DFT results

Crystal; Space group; Case; Functional; Remark; Result; expt.
KZn₂Ge₂; #139; -; DFT (r2SCAN); -; resistivity times mean free path along worst axis 25.6 ×10⁻¹⁶ Ω m²; -
LaY₂ScSb₄; #10; -; r2SCAN+rVV10; -; "plasma frequency 1.81 eV; rms Fermi velocity 5.69 ×10⁵ m/s; resistivity times mean free path 88.8 ×10⁻¹⁶ Ω m²; lowest plasma frequency 1.70 eV; highest plasma frequency 1.99 eV; resistivity times mean free path along best axis 74.9 ×10⁻¹⁶ Ω m²"; -
NiRh₅Pt₄; #123; -; DFT (r2SCAN); -; "resistivity times mean free path along worst axis 9.30 ×10⁻¹⁶ Ω m²; spin polarisation of current 6 %"; -
bismuth(III) sulfide (Bi₂S₃); #166; hole transport; r2SCAN + SOC; The undoped crystal's own electrons and holes change the coefficient by 10 μV/K or more up to 10¹⁹ per cm³ at 600 K and up to 10²⁰ at 900 K, and the second set's often at heavier doping and lower temperature too. Those values, of which some even have their sign reversed, hang on the gap, and on giving electrons and holes the same relaxation time. r2SCAN usually makes a gap too narrow. HSE06 gives these bands a gap of 0.61 eV; "highest power factor over relaxation time (300 K) 25 ×10¹⁰ W/(m K² s); highest power factor over relaxation time (600 K) 57 ×10¹⁰ W/(m K² s); highest power factor over relaxation time (900 K) 84 ×10¹⁰ W/(m K² s)"; -
LaRu₂Si₂; #139; -; DFT (r2SCAN); -; "resistivity at 300 K (a) 25 μΩ cm; resistivity at 300 K (c) 10 μΩ cm"; -
ZrTi3As2; I4mm; -; DFT (r2SCAN); -; states at the Fermi level 0.51 per eV per atom; -
stannous sulfate (SnSO₄); #2; hole transport; HSE06 + SOC; -; "highest power factor over relaxation time (300 K) 4.5 ×10¹⁰ W/(m K² s); highest power factor over relaxation time (600 K) 12 ×10¹⁰ W/(m K² s); highest power factor over relaxation time (900 K) 19 ×10¹⁰ W/(m K² s)"; -
tetragonal cesium lead bromide; -; [001] axis strained by -3%, remaining dimensions unchanged; DFT (PBEsol); -; electron effective mass 0.19 m_e; -
Y₃O₃S; #148; -; HSE06 + SOC; -; undoped carriers of each sign (900 K) 7.2e+16 per cm³; -
SrGa₂Ge₂; #164; -; WC; -; lowest optical phonon at the zone centre (negative if imaginary) 33.62 cm⁻¹; -
Ca4MgZnGa2; R-3m; -; DFT (r2SCAN); -; "states at the Fermi level per eV per atom of its element (Ca 3d) 0.36; states at the Fermi level per eV per atom of its element (Zn 3d) 0.005; states at the Fermi level per eV per atom of its element (Ga 4s) 0.014; states at the Fermi level per eV per atom of its element (Ga 4p) 0.66"; -
RuO₂F; #52; -; DFT (r2SCAN); -; bulk modulus 54 GPa; -
MnNb₆O₄; #123; double counting: following, bands: r2scan, kelvin: 600; r2SCAN+DMFT at 600 K; -; magnetic ions' share of the states at the poorer edge of the gap by DMFT, taken as 0 if there is no gap or a wide band sets it 0.00 %; -
sphalerite (zinc sulphide); -; -; DFT (r2SCAN); -; "largest longitudinal e 0.15 C/m²; largest longitudinal d 1.5 pC/N; largest shear d 2.5 pC/N; size of hydrostatic d 0.0 pC/N; largest longitudinal g 19.2 mV m/N; largest thickness coupling k2 0.2 %"; -
K₃Sc₃ZrTe₈; #166; -; r2SCAN+rVV10; -; "electrons per atom (filled shells, Te 5p) 4.8; band centre from the valence band top (filled shells, Te 5p) -2.28 eV"; -
potassium peroxide (K₂O₂); #64; -; DFT (r2SCAN); -; "elastic constant (C44) 18.6 GPa; elastic constant (C55) 19.2 GPa; elastic constant (C66) 14.8 GPa"; -
Ba2AgAl; P21/m; -; DFT (r2SCAN); -; "width of hyperbolic range 0.00 eV; mean interband ε2 from 800 to 2500 nm 28"; -
Ti₂PdPt₃; #65; -; DFT (r2SCAN); -; calculated band gap 0.00 eV; -
FeInF₆; #163; -; r2SCAN+U; -; "rms displacement along one axis at 298 K (Fe) 0.086 Å; rms displacement along one axis at 298 K (In) 0.086 Å; rms displacement along one axis at 298 K (F) 0.118 Å"; -
ilmenite CdSnO3; R-3; Be substituting for Sn, 1 in 8; hybrid DFT (HSE06); -; "calculated widest gap near the Fermi level 1.145 eV; calculated gap between filled and empty levels 1.031 eV; net spin moment of the cell 2 μB; largest spin moment on one atom 0.593 μB"; undoped CdSnO3 (ilmenite, R-3): band gap = 3.07 eV
LuVRh₂SbAs; #115; temperature: 300; Boltzmann equation in PET-MAD, on a structure that the potential relaxed and DFT didn't; -; "share of the lattice thermal conductivity that is tunnelling between modes at 300 K by the Boltzmann equation in a learned potential 1.35 %; share of the heat-carrying phonons' scattering that is by four-phonon collisions at 300 K by the Boltzmann equation in a learned potential 3.4 %; free path beyond which half of the heat is carried at 300 K by the Boltzmann equation in a learned potential 51.9 nm; lattice thermal conductivity along a at 300 K by the Boltzmann equation in a learned potential 7.24 W/(m K); lattice thermal conductivity along b at 300 K by the Boltzmann equation in a learned potential 7.24 W/(m K); lattice thermal conductivity along c at 300 K by the Boltzmann equation in a learned potential 5.69 W/(m K)"; -
CaNi₂SiAs; #107; (100) face, 7.9-Å-thick slab; hybrid DFT (HSE06); -; density of states within about 0.2 eV of the Fermi level 0.389 states/eV per atom; -
Hf₃Ti₄TaN₈; #166; -; DFT (r2SCAN); -; formation energy -1.79 eV/atom; -
CaGa2As2; R-3m; electrons; HSE06 + SOC; -; "highest power factor over relaxation time (with a coefficient of at least 100 microvolt per K, 300 K) 7.0 ×10¹⁰ W/(m K² s); highest power factor over relaxation time (with a coefficient of at least 100 microvolt per K, 600 K) 46 ×10¹⁰ W/(m K² s)"; -